## LaMgPd2In4 (Amm2)
r2SCAN results
bulk modulus B: 78 GPa

## P63/mmc Ti2AlC(0001) on P63mc ZnO(10-10)
r2SCAN+rVV10 results
minimum interfacial distance: 2.04 Å
interface dipole: 0.218 eV